We ran PET-MAD-S 1.6 (machine-learned potential) on LiBaSb (P-6m2) and found that its volume of the unit cell is 96.60 Å³ and its number of formula units Z is 1. We ran PBEsol on ordered Mo0.5W0.5GeSi (Amm2) and found that its unit cell volume (36 atoms) is 507.0 Å³ and its volume per atom is 14.08 Å³. When CsAg2Sb2 (I4/mmm) is calculated with r2SCAN+rVV10, the unit cell volume is 299.0 Å³ and the number of atoms in the cell is 10. When MnFePtNi (Pmmm) is calculated with MACE-MPA-0 (machine-learned potential), the conventional cell volume (4 atoms) is 52.45 Å³. We ran HSE03 on CuNiZn2 (P4/mmm) and found that its volume of the unit cell (Z = 1) is 49.78 Å³. When Zr2Ir5Sn (Pbam) is calculated with r2SCAN, the unit cell volume is 260.2 Å³ and the number of atoms in the cell is 16. When ordered Lu2S2Te0.5Se0.5 (C2/m) is calculated with r2SCAN+D4+SOC, the volume of the conventional unit cell is 531.1 Å³ and the number of atoms in the cell is 20. When UAsTe (P4/nmm) is calculated with r2SCAN, the volume of the unit cell is 156.9 Å³, the number of formula units Z is 2 and the volume per atom is 26.14 Å³. We ran PBE+D3 on AgBiO2 (R-3m) and found that its cell volume V (hexagonal axes) is 225.9 Å³ and its number of atoms in the cell is 12. We ran vdW-DF-cx on KScO2 (P4/nmm) and found that its unit cell volume (8 atoms) is 131.7 Å³. When Ag4CuSi (P4/mmm) is calculated with r2SCAN, the cell volume is 107.9 Å³, the number of formula units Z is 1 and the volume per atom is 17.99 Å³. We ran MS0 on BaAuSi2P3 (P21/m) and found that its unit-cell volume (Z = 2) is 330.8 Å³.